First-principles data

Mo<sub>2</sub>Co<sub>3</sub>Al in Cmmm, no. 65
functional: vdW-DF2
cell volume (12 atoms): 160.1 Å³
volume per atom: 13.34 Å³

cubic perovskite KNbO<sub>3</sub>
functional: optB88-vdW
cell volume: 65.14 Å³
number of atoms in the cell: 5

Ba2AuO2I in R-3m
functional: r²SCAN
cell volume (hexagonal axes, 18 atoms): 518.8 Å³

YCoIn<sub>5</sub> in P4/mmm, no. 123
functional: r²SCAN
cell volume: 153.9 Å³
number of atoms in the cell: 7

K<sub>3</sub>MnCl<sub>5</sub> in I4/mcm, no. 140
functional: HISS
cell volume (36 atoms): 1043 Å³

La<sub>2</sub>Rh<sub>3</sub>Sn<sub>5</sub> in Ibam, no. 72
functional: r2SCAN+rVV10
cell volume (Z = 4): 898.8 Å³

CuZn2Ge in Pmm2
functional: r2SCAN+SOC
cell volume (4 atoms): 58.75 Å³

Ti<sub>4</sub>Fe<sub>3</sub>Zn<sub>5</sub> in P-6m2, no. 187
functional: GGA-PBEsol
cell volume: 162.5 Å³
number of atoms in the cell: 12

Sb<sub>4</sub>SeTe<sub>5</sub> in R-3m, no. 166
functional: rev-vdW-DF2
cell volume (hexagonal axes): 951.9 Å³
number of atoms in the cell: 30

K<sub>2</sub>NiS<sub>2</sub> in Ibam, no. 72
functional: r2SCAN+rVV10
cell volume: 497.8 Å³
number of atoms in the cell: 20
volume per atom: 24.89 Å³

Ge30Sb7 in P2/m
functional: r2SCAN+rVV10
cell volume (74 atoms): 1843 Å³
volume per atom: 24.90 Å³

RhCoZnAl in F-43m, no. 216
functional: LDA
cell volume: 191.6 Å³
number of formula units Z: 4

Ga<sub>3</sub>AlAs<sub>4</sub> in P3m1, no. 156
functional: CHGNet 0.3.0+D3(BJ) (machine-learned potential)
cell volume: 180.3 Å³
number of formula units Z: 1

NaGdTiGeO6 in P21
functional: r2SCAN+U
cell volume (Z = 2): 215.2 Å³
volume per atom: 10.76 Å³

Lu<sub>2</sub>NbO<sub>5</sub>(OH) in P1, no. 1
functional: r²SCAN
cell volume (30 atoms): 362.1 Å³

ScTaO<sub>4</sub> in P-4m2, no. 115
functional: AM05
cell volume (Z = 1): 62.64 Å³

KAgO<sub>2</sub> in C2/c, no. 15
functional: AM05
cell volume: 322.5 Å³
number of formula units Z: 4

CoNi<sub>2</sub> in Immm, no. 71
functional: r²SCAN
cell volume (Z = 2): 63.36 Å³
volume per atom: 10.56 Å³

Y<sub>6</sub>As<sub>5</sub>P in C2/m, no. 12
functional: r²SCAN
cell volume (Z = 2): 585.8 Å³

Bi<sub>2</sub>Ni<sub>2</sub>Ga<sub>2</sub>O<sub>9</sub> in Pbam, no. 55
functional: PBE+U
cell volume (30 atoms): 399.0 Å³

La<sub>3</sub>Al<sub>2</sub>CrO<sub>9</sub> in C2, no. 5
functional: r²SCAN
cell volume (Z = 4): 671.4 Å³
volume per atom: 11.19 Å³

VRh<sub>4</sub>Zn<sub>3</sub> in Im-3m, no. 229
functional: r²SCAN
cell volume: 213.1 Å³
number of atoms in the cell: 16

MgTi<sub>4</sub>C<sub>2</sub>N<sub>3</sub> in P3m1, no. 156
functional: r²SCAN
cell volume (10 atoms): 103.0 Å³

Ca<sub>4</sub>Al<sub>6</sub>O<sub>13</sub> in I-43m, no. 217
functional: r2SCAN+rVV10
cell volume: 675.7 Å³
number of formula units Z: 2

TiOsGe in Ima2
functional: r²SCAN
cell volume (Z = 12): 538.6 Å³
volume per atom: 14.96 Å³

ZrNbRu<sub>2</sub> in Fm-3m, no. 225
functional: optB88-vdW
cell volume: 269.0 Å³
number of formula units Z: 4

TiFe<sub>3</sub>Tl<sub>2</sub> in P4/mmm, no. 123
functional: GGA-PBEsol
cell volume: 93.03 Å³
number of formula units Z: 1

zinc-blende InP in F-43m
functional: r²SCAN
cell volume (8 atoms): 205.3 Å³
volume per atom: 25.66 Å³

Rb2Mg8YLuSb8 in C2/m
functional: GGA-PBE
cell volume: 1209 Å³
number of atoms in the cell: 40

La2Co2GaAs in Imm2
functional: optB88-vdW
cell volume: 252.3 Å³
number of formula units Z: 2

Pb7SSe3Te3 in Cm
functional: GFN1-xTB (tight binding)
cell volume (Z = 2): 764.7 Å³

CaCr4C4 in I4/m
functional: r²SCAN
cell volume (18 atoms): 194.2 Å³